formula, space group, theory, remark, result
RhNiAs, P4/nmm, DFT (r2SCAN), -, elastic constant (C11) 268 GPa; elastic constant (C12) 164 GPa; elastic constant (C13) 164 GPa; elastic constant (C33) 367 GPa; elastic constant (C44) 71.2 GPa; elastic constant (C66) 83.4 GPa
CoScC₂, Amm2, DFT (r2SCAN), -, elastic constant (C44) 146 GPa; elastic constant (C55) 84.6 GPa; elastic constant (C66) 78.6 GPa
ZrNbTe3, C2/m, r2SCAN+rVV10, -, elastic constant (C44) 59.1 GPa; elastic constant (C55) 49.4 GPa; elastic constant (C66) 54.1 GPa; elastic constant (C15) -12.8 GPa; elastic constant (C25) -0.2 GPa; elastic constant (C35) 4.7 GPa
Ga₂Cu₂Se₃S, C2, DFT (r2SCAN), -, elastic constant (C44) 45.6 GPa; elastic constant (C55) 30.0 GPa; elastic constant (C66) 47.8 GPa; elastic constant (C15) -11.6 GPa; elastic constant (C25) 0.7 GPa; elastic constant (C35) 12.3 GPa
PtPdMnMg, I4̄m2, DFT (r2SCAN), -, elastic constant (C11) 203 GPa; elastic constant (C12) 85.6 GPa; elastic constant (C13) 125 GPa; elastic constant (C33) 165 GPa; elastic constant (C44) 85.2 GPa; elastic constant (C66) 70.4 GPa
VMnS₄, P2/m, r2SCAN+rVV10, -, elastic constant (C46) 6.0 GPa
Mo₃Mg₄O₁₂, Pnma, r2SCAN+U, -, elastic constant (C11) 196 GPa; elastic constant (C12) 62.8 GPa; elastic constant (C13) 48.0 GPa; elastic constant (C22) 205 GPa; elastic constant (C23) 66.9 GPa; elastic constant (C33) 149 GPa
MnSrLi₃N₃, R3̄, DFT (r2SCAN), -, elastic constant (C11) 180 GPa; elastic constant (C12) 46.9 GPa; elastic constant (C13) 43.0 GPa; elastic constant (C33) 157 GPa; elastic constant (C44) 64.8 GPa; elastic constant (C14) 2.4 GPa
Zr₂N₂Te, P3̄m1, DFT (r2SCAN), -, elastic constant (C11) 238 GPa; elastic constant (C12) 116 GPa; elastic constant (C13) 81.9 GPa; elastic constant (C33) 230 GPa; elastic constant (C44) 80.9 GPa; elastic constant (C14) -1.6 GPa
LaAu4Al4, P42/nmc, DFT (r2SCAN), elastically unstable, elastic constant (C11) 101 GPa; elastic constant (C12) 106 GPa; elastic constant (C13) 84.4 GPa; elastic constant (C33) 210 GPa; elastic constant (C44) 27.0 GPa; elastic constant (C66) 51.3 GPa
BaSrPdO3, C2/m, DFT (r2SCAN), -, elastic constant (C44) 41.4 GPa; elastic constant (C55) 43.2 GPa; elastic constant (C66) 55.3 GPa; elastic constant (C15) 20.2 GPa; elastic constant (C25) -0.9 GPa; elastic constant (C35) 1.1 GPa
ZrSr₂O₄, Pbam, DFT (r2SCAN), -, elastic constant (C11) 218 GPa; elastic constant (C12) 91.1 GPa; elastic constant (C13) 57.6 GPa; elastic constant (C22) 162 GPa; elastic constant (C23) 79.3 GPa; elastic constant (C33) 249 GPa
NbHfSb, I4/mmm, DFT (r2SCAN), -, elastic constant (C11) 147 GPa; elastic constant (C12) 132 GPa; elastic constant (C13) 99.6 GPa; elastic constant (C33) 281 GPa; elastic constant (C44) 31.6 GPa; elastic constant (C66) 119 GPa
Al₂RhNi, Pmma, DFT (r2SCAN), -, elastic constant (C44) 124 GPa; elastic constant (C55) 11.7 GPa; elastic constant (C66) 128 GPa
BaAgSi3, I4mm, DFT (r2SCAN), -, elastic constant (C11) 122 GPa; elastic constant (C12) 49.6 GPa; elastic constant (C13) 46.0 GPa; elastic constant (C33) 111 GPa; elastic constant (C44) 58.8 GPa; elastic constant (C66) 36.9 GPa
Mn2NbV3(PO4)6, P1, r2SCAN+U, -, elastic constant (C44) 58.9 GPa; elastic constant (C55) 55.8 GPa; elastic constant (C66) 52.9 GPa; elastic constant (C14) 3.2 GPa; elastic constant (C15) 8.8 GPa; elastic constant (C16) -6.1 GPa
gamma-tantalum oxynitride, -, DFT (r2SCAN), -, elastic constant (C44) 58.0 GPa; elastic constant (C55) 54.8 GPa; elastic constant (C66) 63.4 GPa; elastic constant (C15) -0.6 GPa; elastic constant (C25) -5.9 GPa; elastic constant (C35) -8.4 GPa
Mn₂CuO₅, Cc, r2SCAN+U, -, elastic constant (C11) 252 GPa; elastic constant (C12) 133 GPa; elastic constant (C13) 154 GPa; elastic constant (C22) 343 GPa; elastic constant (C23) 116 GPa; elastic constant (C33) 317 GPa
RbHB₂P₂O₉, P2₁/c, DFT (r2SCAN), -, elastic constant (C11) 111 GPa; elastic constant (C12) 7.6 GPa; elastic constant (C13) 4.9 GPa; elastic constant (C22) 67.7 GPa; elastic constant (C23) 29.9 GPa; elastic constant (C33) 70.7 GPa
InGaAs2, I-42d, r2SCAN+rVV10, -, elastic constant (C11) 101 GPa; elastic constant (C12) 50.4 GPa; elastic constant (C13) 50.5 GPa; elastic constant (C33) 97.9 GPa; elastic constant (C44) 48.2 GPa; elastic constant (C66) 48.1 GPa
GaHfPd₂, Fm3̄m, DFT (r2SCAN), -, elastic constant (C11) 178 GPa; elastic constant (C12) 165 GPa; elastic constant (C44) 23.4 GPa
TlRbSiSe₂S, C2/m, r2SCAN+rVV10, -, elastic constant (C44) 7.9 GPa; elastic constant (C55) 13.7 GPa; elastic constant (C66) 2.5 GPa; elastic constant (C15) 9.0 GPa; elastic constant (C25) -0.3 GPa; elastic constant (C35) -4.3 GPa
Ba₇FeB₆O₁₈, R3̄, r2SCAN+U, -, elastic constant (C11) 93.8 GPa; elastic constant (C12) 38.6 GPa; elastic constant (C13) 54.3 GPa; elastic constant (C33) 131 GPa; elastic constant (C44) 24.0 GPa; elastic constant (C14) -3.5 GPa
Rh₂CoV₃, Cmmm, DFT (r2SCAN), -, elastic constant (C44) 112 GPa; elastic constant (C55) 125 GPa; elastic constant (C66) 127 GPa